formula  space group  system  theory  largest long-lived local moment along one axis in paramagnetic DMFT [μ_B]  largest equal-time local moment ⟨m_z²⟩^(1/2) from dynamical mean-field theory (DMFT) [μ_B]
Li₂CoSiO₄  I-4  double counting: following, kelvin: 600  PBEsol+DMFT at 600 K, paramagnetic  2.9  2.89